Simulation summary

Sr3La2Al2O9 (space group I4/mmm); r²SCAN; total magnetic moment 0.00 μB/formula unit
Y2Os2I (space group P-6m2, #187); r²SCAN; total magnetic moment 0.00 μB/formula unit
TaNb3C4 (space group Pm-3m); r²SCAN; total magnetic moment 0.00 μB/formula unit
CaIn6Sn (space group Fm-3m, #225); r²SCAN; total magnetic moment 0.00 μB/formula unit
FePt (space group Amm2, #38); r²SCAN (remark: another spin order may be lower); total magnetic moment 3.48 μB/formula unit
VSCl (space group I-4m2); r²SCAN; total magnetic moment 2.00 μB/formula unit
SrIr2P2 (space group P3121); r²SCAN; total magnetic moment 0.00 μB/formula unit
InGaTeO6 (space group P312, #149); r²SCAN; total magnetic moment 0.00 μB/formula unit
Cs2HgSe2 (space group Pbam, #55); GGA-PBE; total magnetic moment 0.00 μB/formula unit
Li4MgN2 (space group I41/amd, #141); r²SCAN; total magnetic moment 0.00 μB/formula unit
WPt2Co (space group Cmcm); GGA-PBEsol; total magnetic moment 0.41 μB/formula unit
Na15Ba12WAs16 (space group P1, #1); r²SCAN+rVV10; total magnetic moment 0.00 μB/formula unit